{"compound": "NaCl-type NaH", "method": "PET-MAD-S 1.6 (machine-learned potential)", "unit cell volume [Å³]": 109.5, "number of formula units Z": 4}
{"compound": "ZrNi2P2", "space_group": "P-3m1", "method": "r²SCAN", "unit cell volume (Z = 1) [Å³]": 71.50}
{"compound": "Rh₃Ag", "space_group": "Cmmm", "method": "DFT-LDA", "unit cell volume (Z = 2) [Å³]": 111.1}
{"compound": "Ta₅B₆", "space_group": "Cmmm", "method": "r²SCAN", "unit cell volume [Å³]": 234.1, "number of atoms in the cell": 22}
{"compound": "TlAlV₂O₈", "space_group": "C2/m", "method": "r²SCAN", "unit cell volume (Z = 2) [Å³]": 301.9}
{"compound": "Cu₂CdGeS₄", "space_group": "P1", "method": "GGA-PBEsol", "unit cell volume (Z = 2) [Å³]": 310.6}
{"compound": "ErWB₂", "space_group": "Pnma", "method": "GGA-PBE", "unit cell volume (Z = 4) [Å³]": 207.8}
{"compound": "Mg₂Cu₃O₅", "space_group": "Imm2", "method": "r²SCAN", "unit cell volume (Z = 2) [Å³]": 228.7}
{"compound": "MgSiO₃ perovskite", "method": "r²SCAN", "unit cell volume (20 atoms) [Å³]": 162.4}
{"compound": "Ta₂WVS₈", "space_group": "Pmm2", "method": "rVV10", "unit cell volume [Å³]": 231.5, "number of formula units Z": 1}
{"compound": "WC", "space_group": "Cmcm", "method": "PET-OMAD-S (machine-learned potential)", "unit cell volume (8 atoms) [Å³]": 89.32}
{"compound": "Ba₃Y₂O₆", "space_group": "I4/mmm", "method": "HSE", "unit cell volume (Z = 2) [Å³]": 408.5}
{"compound": "LaCoAsH", "space_group": "P4/nmm", "method": "r²SCAN", "unit cell volume (Z = 2) [Å³]": 129.8}
{"compound": "LaPbPI₂", "space_group": "P6̄m2", "method": "rVV10", "unit cell volume [Å³]": 226.3, "number of atoms in the cell": 5}
{"compound": "Mo₃N₂", "space_group": "R3̄c", "method": "GGA-PBEsol", "unit cell volume (hexagonal axes, 30 atoms) [Å³]": 333.8, "volume per atom [Å³]": 11.13}
{"compound": "KMgP", "space_group": "P4/nmm", "method": "PBEsol+D3(BJ)", "unit cell volume (Z = 2) [Å³]": 139.6, "volume per atom [Å³]": 23.27}
{"compound": "rock-salt ZrC", "method": "RPBE", "unit cell volume [Å³]": 105.6, "number of atoms in the cell": 8}
{"compound": "PdSnF₆", "space_group": "R3̄", "method": "r²SCAN", "unit cell volume (hexagonal axes, 24 atoms) [Å³]": 339.1, "volume per atom [Å³]": 14.13}
{"compound": "Nb₃Pb₂", "space_group": "P4/mbm", "method": "PET-OMat-S (machine-learned potential)", "unit cell volume (10 atoms) [Å³]": 213.7}
{"compound": "Ag3Pb", "space_group": "Pm-3m", "method": "LAK", "unit cell volume (Z = 1) [Å³]": 90.67}
{"compound": "ZnO", "space_group": "F4̄3m", "method": "GGA-PBEsol", "unit cell volume (8 atoms) [Å³]": 94.73}
{"compound": "TiNbNi₂Zn₂", "space_group": "P3̄m1", "method": "HSE", "unit cell volume (6 atoms) [Å³]": 80.79}
{"compound": "ZnCdH₄F₈", "space_group": "F222", "method": "GGA-PBEsol", "unit cell volume [Å³]": 526.9, "number of formula units Z": 4, "volume per atom [Å³]": 9.408}
{"compound": "GePbC₂", "space_group": "P4̄m2", "method": "GGA-PBEsol", "unit cell volume [Å³]": 58.99, "number of formula units Z": 1}